Computed values

Formula & Symmetry & Theory & Result \\
\hline
Ca3PCl3 & Pm-3m & r2SCAN+rVV10 & formation energy -2.37 eV/atom \\
Ca2CoGa4Ge2 (calcium cobalt gallium germanide) & I4/mmm & DFT (r2SCAN) & resistivity times mean free path along worst axis 112 ×10⁻¹⁶ Ω m² \\
K2Se(110) [Fm-3m]/SrO2(001) [I4/mmm] heterostructure & - & r2SCAN+rVV10 with HSE06 band edges & valence offset (film less substrate) 1.45 eV; conduction offset (film less substrate) -0.29 eV \\
Zn3BeSe4 (zinc beryllium selenide) & P-43m & Boltzmann equation in r2SCAN & share of the lattice thermal conductivity that is tunnelling between modes at 300 K by the Boltzmann equation in r2SCAN 0.95 %; ratio of the best direction's lattice thermal conductivity to the worst's at 300 K by the Boltzmann equation in r2SCAN 1.00; lattice thermal conductivity in its worst direction at 300 K by the Boltzmann equation in r2SCAN 15.97 W/(m K); mean width of the phonons, as a share of their frequency, at 300 K by the Boltzmann equation in r2SCAN 0.67 %; mean lattice thermal conductivity in r2SCAN at 300 K 16.0 W/(m K) \\